formula, space group, theory, K_0 [GPa]
As4 Be1 Ge2 Zn1, I-42m, PET-OMat-S (machine-learned potential), 63